First-principles data

NbW2MoB4 (Amm2) by r²SCAN -> bulk modulus B0 328 GPa